[r²SCAN] lanthanum manganese iron sulfide (La₃MnFeS₇) [P6₃], 600 K: lattice thermal conductivity within one 100 nm grain (a) = 0.74 W/(m K), lattice thermal conductivity within one 100 nm grain (b) = 0.74 W/(m K), lattice thermal conductivity within one 100 nm grain (c) = 0.95 W/(m K)
[r²SCAN] barium aluminum fluoride (Ba₃Al₂F₁₂) [Pnnm], 300 K: lattice thermal conductivity within one 100 nm grain (a) = 0.79 W/(m K), lattice thermal conductivity within one 100 nm grain (b) = 0.78 W/(m K), lattice thermal conductivity within one 100 nm grain (c) = 1.1 W/(m K)
[r2SCAN+rVV10] VP₂S₆ [P1], 600 K: lattice thermal conductivity within one 100 nm grain (a) = 3.5 W/(m K), lattice thermal conductivity within one 100 nm grain (b) = 3.4 W/(m K), lattice thermal conductivity within one 100 nm grain (c) = 1.2 W/(m K)
[r2SCAN+rVV10] Cd5Te4Se [P3m1], at 300 K: lattice thermal conductivity within one 100 nm grain (a) = 1.9 W/(m K), lattice thermal conductivity within one 100 nm grain (b) = 1.9 W/(m K), lattice thermal conductivity within one 100 nm grain (c) = 1.3 W/(m K)
[r²SCAN] strontium calcium oxide (Sr₅CaO₆) [C2/m], 600 K: lattice thermal conductivity within one 100 nm grain (a) = 2.3 W/(m K), lattice thermal conductivity within one 100 nm grain (b) = 2.3 W/(m K), lattice thermal conductivity within one 100 nm grain (c) = 2.3 W/(m K)
[r2SCAN+rVV10] strontium lanthanum telluride (SrLa₂Te₄) [I4̄2d], 600 K: lattice thermal conductivity within one 100 nm grain (a) = 0.67 W/(m K), lattice thermal conductivity within one 100 nm grain (b) = 0.67 W/(m K), lattice thermal conductivity within one 100 nm grain (c) = 0.69 W/(m K)
[r2SCAN+U] BFN (Ba₂FeNbO₆) [P6₃/mmc], 600 K: lattice thermal conductivity within one 100 nm grain (a) = 1.8 W/(m K), lattice thermal conductivity within one 100 nm grain (b) = 1.8 W/(m K), lattice thermal conductivity within one 100 nm grain (c) = 1.7 W/(m K)
[r2SCAN+U+rVV10] InCrF4 [C2/m], at 300 K: lattice thermal conductivity within one 100 nm grain (a) = 1.5 W/(m K), lattice thermal conductivity within one 100 nm grain (b) = 3.4 W/(m K), lattice thermal conductivity within one 100 nm grain (c) = 0.54 W/(m K)
[r2SCAN+rVV10] SnZnCuAgTe₄ [I4̄], 300 K: lattice thermal conductivity within one 100 nm grain (a) = 1.9 W/(m K), lattice thermal conductivity within one 100 nm grain (b) = 1.9 W/(m K), lattice thermal conductivity within one 100 nm grain (c) = 1.4 W/(m K)
[r²SCAN] copper cadmium oxide (Cu₂CdO₄) [I4₁/a], 600 K: lattice thermal conductivity within one 100 nm grain (a) = 3.1 W/(m K), lattice thermal conductivity within one 100 nm grain (b) = 3.1 W/(m K), lattice thermal conductivity within one 100 nm grain (c) = 4.1 W/(m K)
[r²SCAN] barium magnesium vanadium oxide (BaMg₂V₂O₈) [I4₁/acd], 300 K: lattice thermal conductivity within one 100 nm grain (a) = 1.9 W/(m K), lattice thermal conductivity within one 100 nm grain (b) = 1.9 W/(m K), lattice thermal conductivity within one 100 nm grain (c) = 3.3 W/(m K)
[r2SCAN+U] tin vanadium oxide (SnV₃O₈) [P1], 600 K: lattice thermal conductivity within one 100 nm grain (a) = 4.1 W/(m K), lattice thermal conductivity within one 100 nm grain (b) = 4.3 W/(m K), lattice thermal conductivity within one 100 nm grain (c) = 3.4 W/(m K)
[r²SCAN] strontium palladium oxide (SrPd₃O₆) [Cmmm], 600 K: lattice thermal conductivity within one 100 nm grain (a) = 9.2 W/(m K), lattice thermal conductivity within one 100 nm grain (b) = 7.9 W/(m K), lattice thermal conductivity within one 100 nm grain (c) = 11 W/(m K)
[r2SCAN+U] CuCo₃P₄O₁₆ [Pm], 300 K: lattice thermal conductivity within one 100 nm grain (a) = 2.0 W/(m K), lattice thermal conductivity within one 100 nm grain (b) = 4.0 W/(m K), lattice thermal conductivity within one 100 nm grain (c) = 2.3 W/(m K)
[r2SCAN+U] VO2 [C2/c], at 600 K: lattice thermal conductivity within one 100 nm grain (a) = 6.1 W/(m K), lattice thermal conductivity within one 100 nm grain (b) = 4.5 W/(m K), lattice thermal conductivity within one 100 nm grain (c) = 5.8 W/(m K)
[r²SCAN] gadolinium hafnium oxide (Gd₂HfO₅) [C2/c], 600 K: lattice thermal conductivity within one 100 nm grain (a) = 1.4 W/(m K), lattice thermal conductivity within one 100 nm grain (b) = 1.3 W/(m K), lattice thermal conductivity within one 100 nm grain (c) = 1.2 W/(m K)
[r2SCAN+rVV10] lanthanum chloride (La₂Cl₅) [P2₁/m], 300 K: lattice thermal conductivity within one 100 nm grain (a) = 1.2 W/(m K), lattice thermal conductivity within one 100 nm grain (b) = 2.7 W/(m K), lattice thermal conductivity within one 100 nm grain (c) = 1.5 W/(m K)
[r²SCAN] barium platinum hydride (BaPtH₄) [Immm], 300 K: lattice thermal conductivity within one 100 nm grain (a) = 3.2 W/(m K), lattice thermal conductivity within one 100 nm grain (b) = 4.2 W/(m K), lattice thermal conductivity within one 100 nm grain (c) = 3.9 W/(m K)
[r2SCAN+rVV10] magnesium cadmium sulfide (MgCd₄S₅) [I4̄], 300 K: lattice thermal conductivity within one 100 nm grain (a) = 2.7 W/(m K), lattice thermal conductivity within one 100 nm grain (b) = 2.7 W/(m K), lattice thermal conductivity within one 100 nm grain (c) = 2.4 W/(m K)
[r²SCAN] Zn₂BO₄H [P2₁], 300 K: lattice thermal conductivity within one 100 nm grain (c) = 1.9 W/(m K)
[r2SCAN+U] CoLaSeO₆ [P312], 300 K: lattice thermal conductivity within one 100 nm grain (a) = 8.0 W/(m K), lattice thermal conductivity within one 100 nm grain (b) = 8.0 W/(m K), lattice thermal conductivity within one 100 nm grain (c) = 5.4 W/(m K)
[r²SCAN] AgCu2TaS4 [P-42m], at 300 K: lattice thermal conductivity within one 100 nm grain (a) = 1.9 W/(m K), lattice thermal conductivity within one 100 nm grain (b) = 1.9 W/(m K), lattice thermal conductivity within one 100 nm grain (c) = 1.3 W/(m K)
[r²SCAN] strontium iridium oxide (Sr₃IrO₆) [R3̄], 600 K: lattice thermal conductivity within one 100 nm grain (a) = 2.2 W/(m K), lattice thermal conductivity within one 100 nm grain (b) = 2.2 W/(m K), lattice thermal conductivity within one 100 nm grain (c) = 1.9 W/(m K)
[r²SCAN] strontium dysprosium sulfide (SrDy₂S₄) [Pnma], 600 K: lattice thermal conductivity within one 100 nm grain (a) = 0.63 W/(m K), lattice thermal conductivity within one 100 nm grain (b) = 1.5 W/(m K), lattice thermal conductivity within one 100 nm grain (c) = 0.83 W/(m K)